1. Fe2RhIr9 (space group P4/mmm): r²SCAN ΔE_hull 30 meV atom⁻¹, cohesion energy 6.63 eV atom⁻¹, electronic DOS g(EF) 0.87 per eV per atom, bare Sommerfeld coefficient 24.7 mJ/(mol K²), theoretical density 19.38 g cm⁻³, formation energy per atom including spin-orbit coupling -0.068 eV atom⁻¹
2. AgAuS2 (space group C2/m): r2SCAN+rVV10 ΔE_hull 5 meV atom⁻¹, cohesion energy 3.39 eV atom⁻¹, electronic DOS g(EF) 0.10 per eV per atom, bare Sommerfeld coefficient 0.92 mJ/(mol K²), theoretical density 7.65 g cm⁻³, formation energy per atom including spin-orbit coupling -0.114 eV atom⁻¹
3. Ru2IrO6 (space group P321, No. 150): r²SCAN ΔE_hull 93 meV atom⁻¹, cohesion energy 5.11 eV atom⁻¹, electronic DOS g(EF) 0.36 per eV per atom, bare Sommerfeld coefficient 7.65 mJ/(mol K²), theoretical density 8.69 g cm⁻³, formation energy per atom including spin-orbit coupling -1.040 eV atom⁻¹
4. Mg6ZnBi (space group Amm2): r²SCAN ΔE_hull 119 meV atom⁻¹, cohesion energy 1.77 eV atom⁻¹, electronic DOS g(EF) 0.35 per eV per atom, bare Sommerfeld coefficient 6.56 mJ/(mol K²), theoretical density 3.91 g cm⁻³, formation energy per atom including spin-orbit coupling -0.004 eV atom⁻¹
5. La5Cu2 (space group C2/c): r²SCAN ΔE_hull 25 meV atom⁻¹, cohesion energy 3.99 eV atom⁻¹, electronic DOS g(EF) 1.03 per eV per atom, bare Sommerfeld coefficient 16.94 mJ/(mol K²), theoretical density 6.38 g cm⁻³
6. Ag5Cl8 (space group C2/m, No. 12): r2SCAN+rVV10 ΔE_hull 30 meV atom⁻¹, cohesion energy 2.62 eV atom⁻¹, electronic DOS g(EF) 0.44 per eV per atom, bare Sommerfeld coefficient 13.4 mJ/(mol K²), theoretical density 4.51 g cm⁻³
7. CoPt5 (space group P4/mmm, No. 123): r²SCAN ΔE_hull 34 meV atom⁻¹, cohesion energy 5.59 eV atom⁻¹, electronic DOS g(EF) 1.07 per eV per atom, bare Sommerfeld coefficient 15.18 mJ/(mol K²), theoretical density 19.51 g cm⁻³, formation energy per atom including spin-orbit coupling -0.057 eV atom⁻¹
8. MoFePt6 (space group P4/mmm, No. 123): r²SCAN ΔE_hull 47 meV atom⁻¹, cohesion energy 5.81 eV atom⁻¹, electronic DOS g(EF) 0.78 per eV per atom, bare Sommerfeld coefficient 14.80 mJ/(mol K²), theoretical density 18.33 g cm⁻³, formation energy per atom including spin-orbit coupling -0.247 eV atom⁻¹
9. Zr3CoNi (space group C2/m, No. 12): r²SCAN ΔE_hull 120 meV atom⁻¹, cohesion energy 5.48 eV atom⁻¹, electronic DOS g(EF) 0.82 per eV per atom, bare Sommerfeld coefficient 9.65 mJ/(mol K²), theoretical density 7.31 g cm⁻³
10. La2CoC4 (space group Ibam, No. 72): r²SCAN ΔE_hull 73 meV atom⁻¹, cohesion energy 6.39 eV atom⁻¹, electronic DOS g(EF) 0.25 per eV per atom, bare Sommerfeld coefficient 4.13 mJ/(mol K²), theoretical density 6.04 g cm⁻³
11. TaRh6Ir (space group P4/mmm, No. 123): r²SCAN ΔE_hull 78 meV atom⁻¹, cohesion energy 6.23 eV atom⁻¹, electronic DOS g(EF) 1.03 per eV per atom, bare Sommerfeld coefficient 19.44 mJ/(mol K²), theoretical density 14.5 g cm⁻³, formation energy per atom including spin-orbit coupling -0.277 eV atom⁻¹
12. CoIrTe4 (space group P2/m, No. 10): r2SCAN+rVV10 ΔE_hull 41 meV atom⁻¹, cohesion energy 3.99 eV atom⁻¹, electronic DOS g(EF) 0.51 per eV per atom, bare Sommerfeld coefficient 7.26 mJ/(mol K²), theoretical density 8.97 g cm⁻³, formation energy per atom including spin-orbit coupling -0.225 eV atom⁻¹
13. Zr3NiCuAuAl3 (space group P-6, No. 174): r²SCAN ΔE_hull 2 meV atom⁻¹, cohesion energy 5.07 eV atom⁻¹, electronic DOS g(EF) 0.39 per eV per atom, bare Sommerfeld coefficient 8.28 mJ/(mol K²), theoretical density 7.33 g cm⁻³, formation energy per atom including spin-orbit coupling -0.659 eV atom⁻¹
14. SrCa2Pt9 (space group R-3m, No. 166): r²SCAN ΔE_hull 0.0 meV atom⁻¹, cohesion energy 5.58 eV atom⁻¹, electronic DOS g(EF) 0.50 per eV per atom, bare Sommerfeld coefficient 14.0 mJ/(mol K²), theoretical density 14.29 g cm⁻³, formation energy per atom including spin-orbit coupling -0.798 eV atom⁻¹
15. Ag4SeF2 (space group Fdd2, No. 43): r²SCAN ΔE_hull 16 meV atom⁻¹, cohesion energy 2.99 eV atom⁻¹, electronic DOS g(EF) 0.009 per eV per atom, bare Sommerfeld coefficient 0.14 mJ/(mol K²), theoretical density 7.27 g cm⁻³
16. V6Ru5Rh (space group C2/m): r²SCAN ΔE_hull 27 meV atom⁻¹, cohesion energy 5.73 eV atom⁻¹, electronic DOS g(EF) 0.55 per eV per atom, bare Sommerfeld coefficient 15.7 mJ/(mol K²), theoretical density 9.39 g cm⁻³
17. Ca2Pd4SnSb3 (space group P-4m2): r²SCAN ΔE_hull 44 meV atom⁻¹, cohesion energy 3.90 eV atom⁻¹, electronic DOS g(EF) 0.50 per eV per atom, bare Sommerfeld coefficient 11.7 mJ/(mol K²), theoretical density 7.34 g cm⁻³, formation energy per atom including spin-orbit coupling -0.747 eV atom⁻¹
18. CeNdOsI (space group R3m, No. 160): r2SCAN+rVV10 ΔE_hull 57 meV atom⁻¹, electronic DOS g(EF) 0.67 per eV per atom, bare Sommerfeld coefficient 6.32 mJ/(mol K²), theoretical density 8.60 g cm⁻³, total magnetic moment without the Nd 4f contribution 0.24 μB per formula unit
19. Zr5Sn3Te (space group P63/mcm, No. 193): r²SCAN ΔE_hull 47 meV atom⁻¹, cohesion energy 5.19 eV atom⁻¹, electronic DOS g(EF) 0.32 per eV per atom, bare Sommerfeld coefficient 6.75 mJ/(mol K²), theoretical density 7.69 g cm⁻³, formation energy per atom including spin-orbit coupling -0.687 eV atom⁻¹
20. ErNiAl (space group P-62m, No. 189): r²SCAN ΔE_hull 8 meV atom⁻¹, electronic DOS g(EF) 0.73 per eV per atom, bare Sommerfeld coefficient 5.19 mJ/(mol K²), theoretical density 8.02 g cm⁻³
21. Li2Pr2Ge3 (space group Cmcm, No. 63): r²SCAN ΔE_hull 0.0 meV atom⁻¹, electronic DOS g(EF) 0.16 per eV per atom, bare Sommerfeld coefficient 2.59 mJ/(mol K²), theoretical density 5.81 g cm⁻³
22. Nb2WCr (space group P4/mmm): r²SCAN ΔE_hull 129 meV atom⁻¹, cohesion energy 5.98 eV atom⁻¹, electronic DOS g(EF) 0.74 per eV per atom, bare Sommerfeld coefficient 6.92 mJ/(mol K²), theoretical density 10.92 g cm⁻³, formation energy per atom including spin-orbit coupling 0.107 eV atom⁻¹
23. Y2Mn2C3 (space group C2/m, No. 12): r²SCAN ΔE_hull 27 meV atom⁻¹, cohesion energy 5.71 eV atom⁻¹, electronic DOS g(EF) 0.37 per eV per atom, bare Sommerfeld coefficient 6.09 mJ/(mol K²), theoretical density 5.74 g cm⁻³
24. Re3Pd (space group P63/mmc, No. 194): r²SCAN ΔE_hull 0.0 meV atom⁻¹, cohesion energy 6.74 eV atom⁻¹, electronic DOS g(EF) 0.35 per eV per atom, bare Sommerfeld coefficient 3.28 mJ/(mol K²), theoretical density 18.96 g cm⁻³, formation energy per atom including spin-orbit coupling -0.040 eV atom⁻¹
25. Cu4Al (space group P21/m): r²SCAN ΔE_hull 1 meV atom⁻¹, cohesion energy 4.00 eV atom⁻¹, electronic DOS g(EF) 0.28 per eV per atom, bare Sommerfeld coefficient 3.30 mJ/(mol K²), theoretical density 7.84 g cm⁻³
26. Nb4W4Mo3 (space group C2/m, No. 12): r²SCAN ΔE_hull 37 meV atom⁻¹, cohesion energy 6.84 eV atom⁻¹, electronic DOS g(EF) 0.44 per eV per atom, bare Sommerfeld coefficient 11.4 mJ/(mol K²), theoretical density 12.79 g cm⁻³, formation energy per atom including spin-orbit coupling -0.057 eV atom⁻¹
27. YMn6Ge6 (space group Immm, No. 71): r²SCAN ΔE_hull 49 meV atom⁻¹, cohesion energy 3.87 eV atom⁻¹, electronic DOS g(EF) 0.38 per eV per atom, bare Sommerfeld coefficient 11.6 mJ/(mol K²), theoretical density 7.47 g cm⁻³
28. Mg6CrVO8 (space group P4/mmm): r2SCAN+U ΔE_hull 79 meV atom⁻¹, electronic DOS g(EF) 0.07 per eV per atom, bare Sommerfeld coefficient 2.6 mJ/(mol K²), theoretical density 4.09 g cm⁻³
29. HfAu3Al (space group Pm-3m, No. 221): r²SCAN ΔE_hull 61 meV atom⁻¹, cohesion energy 4.51 eV atom⁻¹, electronic DOS g(EF) 0.45 per eV per atom, bare Sommerfeld coefficient 5.30 mJ/(mol K²), theoretical density 14.78 g cm⁻³, formation energy per atom including spin-orbit coupling -0.490 eV atom⁻¹
30. Ca4NiSn8 (space group Pmm2): r²SCAN ΔE_hull 83 meV atom⁻¹, cohesion energy 3.45 eV atom⁻¹, electronic DOS g(EF) 0.49 per eV per atom, bare Sommerfeld coefficient 15.1 mJ/(mol K²), theoretical density 5.70 g cm⁻³, formation energy per atom including spin-orbit coupling -0.446 eV atom⁻¹
31. ZrTe3 (space group P21/m): r2SCAN+rVV10 ΔE_hull 0.0 meV atom⁻¹, cohesion energy 4.20 eV atom⁻¹, electronic DOS g(EF) 0.30 per eV per atom, bare Sommerfeld coefficient 2.80 mJ/(mol K²), theoretical density 6.67 g cm⁻³, formation energy per atom including spin-orbit coupling -0.828 eV atom⁻¹; vs measured: density 6970 kg/m³
32. CoPt9Ga2 (space group P4/mmm, No. 123): r²SCAN ΔE_hull 23 meV atom⁻¹, cohesion energy 5.47 eV atom⁻¹, electronic DOS g(EF) 0.71 per eV per atom, bare Sommerfeld coefficient 20.2 mJ/(mol K²), theoretical density 18.27 g cm⁻³, formation energy per atom including spin-orbit coupling -0.314 eV atom⁻¹